Compound; Space group; Case; Theory; Share of polar phonons in the pure crystal's scattering of holes at 300 K [%]; Rate at which polar phonons scatter holes in the pure crystal at 300 K [per ps]; Seebeck coefficient with 10¹⁹ holes per cm³ at 300 K by AMSET [μV/K]
tetragonal BaSrHgSn; P4/nmm; temperature: 300, bands: hse06, carriers: holes, doping: 19; AMSET without the carriers' screening of phonons (r2SCAN's bands fitted to HSE06's, with spin-orbit coupling); 91; 10.7; 277